First-principles data

At the r²SCAN+rVV10 level, WK3OHS4 (space group Pmn2_1, no. 31) shows a cell volume V (20 atoms) of 484.6 Å³ and a volume per atom of 24.23 Å³.
At the BEEF-vdW level, MgHfPd (space group P4/nmm) shows a cell volume V (6 atoms) of 113.6 Å³ and a volume per atom of 18.93 Å³.
According to rev-vdW-DF2, Ba$_{2}$Sb$_{2}$Te$_{3}$ (space group R$\bar{3}$m) has a cell volume V (hexagonal axes, Z = 3) of 906.1 Å³.
According to GGA-PBEsol, RuCo$_{3}$Ni$_{2}$ (space group Pmmm) has a cell volume V of 65.56 Å³, a number of atoms in the cell of 6 and a volume per atom of 10.93 Å³.
At the BEEF-vdW level, HfVTa$_{2}$Ge$_{2}$ (space group I4mm) shows a cell volume V of 211.0 Å³ and a number of atoms in the cell of 12.
At the DFT-LDA level, CsRb$_{2}$InBr$_{2}$Cl$_{2}$ (space group P2/m) shows a cell volume V (Z = 1) of 279.8 Å³.
At the PBE+D3(BJ) level, AlBNP (space group P-6m2) shows a cell volume V of 56.33 Å³ and a number of atoms in the cell of 4.
According to PBEsol+D3(BJ), Sr2H2BrI (space group P4mm) has a cell volume V (Z = 1) of 129.5 Å³ and a volume per atom of 21.58 Å³.
According to PET-MAD-S 1.6 (machine-learned potential), LiAgIn2 (space group F-43m) has a cell volume V (Z = 4) of 321.9 Å³.
According to GGA-PBEsol, Ba2MgS3 (space group Immm) has a cell volume V of 323.0 Å³ and a number of formula units Z of 2.
At the HSE06+D3 level, InGaSTe (space group P$\bar{3}$m1) shows a cell volume V of 228.0 Å³ and a number of formula units Z of 2.
At the PBE+D3(BJ) level, Sb$_{2}$SeTe$_{2}$ (space group Pm) shows a cell volume V of 297.7 Å³ and a number of formula units Z of 2.
According to GGA-PBEsol, InGaN$_{2}$ (space group Cm) has a cell volume V of 213.2 Å³ and a number of formula units Z of 4.
According to GGA-PBEsol, Zr$_{3}$Co$_{2}$Cu (space group P4/mmm) has a cell volume V of 95.22 Å³ and a number of atoms in the cell of 6.
At the r²SCAN level, Ca2Ru2Al (space group Immm) shows a cell volume V (Z = 2) of 208.8 Å³.
According to PET-OMAD-S (machine-learned potential), KCu$_{3}$S$_{2}$ (space group R$\bar{3}$m) has a cell volume V (hexagonal axes) of 316.8 Å³ and a number of formula units Z of 3.
According to GGA-PBEsol, Rb$_{2}$CdPb (space group Cmcm) has a cell volume V (Z = 4) of 662.1 Å³ and a volume per atom of 41.38 Å³.
According to DFT-LDA, karrooite (MgTi2O5) (space group Cmcm) has a cell volume V (32 atoms) of 354.2 Å³.
According to GGA-PBEsol, MgZrSi$_{2}$O$_{7}$ (space group C2) has a cell volume V (Z = 2) of 252.9 Å³ and a volume per atom of 11.49 Å³.
According to r²SCAN+rVV10, K$_{5}$Te$_{3}$ (space group I4/m) has a cell volume V of 1184 Å³ and a number of formula units Z of 4.
At the DFT-LDA level, In$_{5}$P$_{2}$As$_{2}$Sb (space group R3m) shows a cell volume V (hexagonal axes, 30 atoms) of 830.5 Å³.
According to r²SCAN+rVV10, RbCoBr$_{3}$ (space group P6$_{3}$/mmc) has a cell volume V (10 atoms) of 285.8 Å³.
At the r²SCAN level, Na3MnO4 (space group Pmn21) shows a cell volume V of 232.5 Å³ and a number of atoms in the cell of 16.
At the GGA-PBEsol level, In$_{3}$GaAlP$_{5}$ (space group R3m) shows a cell volume V (hexagonal axes) of 699.1 Å³, a number of formula units Z of 3 and a volume per atom of 23.30 Å³.
According to r²SCAN, Ti$_{2}$Ta$_{3}$C$_{3}$N$_{2}$ (space group I4/mmm) has a cell volume V of 210.8 Å³, a number of formula units Z of 2 and a volume per atom of 10.54 Å³.
According to r²SCAN, Fe8Al3 (space group R-3m) has a cell volume V (hexagonal axes, 33 atoms) of 399.6 Å³.
According to PET-OMat-S (machine-learned potential), ZrNbNi$_{2}$Ge$_{4}$ (space group P4mm) has a cell volume V of 125.6 Å³ and a number of atoms in the cell of 8.
At the SevenNet-0+D3(BJ) (machine-learned potential) level, Au3LiNaKP2 (space group R3m, no. 160) shows a cell volume V (hexagonal axes) of 511.3 Å³ and a number of formula units Z of 3.
According to BEEF-vdW, InAu$_{2}$Sb (space group Amm2) has a cell volume V of 187.8 Å³, a number of formula units Z of 2 and a volume per atom of 23.47 Å³.
At the r²SCAN level, Ru$_{3}$IrGaGe$_{3}$ (space group R3) shows a cell volume V (hexagonal axes, Z = 3) of 343.7 Å³.
At the r²SCAN level, SrRh2As2 (space group P4/nmm) shows a cell volume V of 187.9 Å³ and a number of atoms in the cell of 10.
According to EAM (force field), L12 Cu$_{3}$Al has a cell volume V of 47.93 Å³ and a number of atoms in the cell of 4.